According to GGA-PBEsol, Pt4PdZn5 (110) (space group P4/mmm) (thickness t = 4.0 Å) has a work function of 4.9 eV.